marcasite-type RuSb2 [Pnnm, No. 58] / DFT-HSE06 / cell volume (Z = 2) 126.1 Å³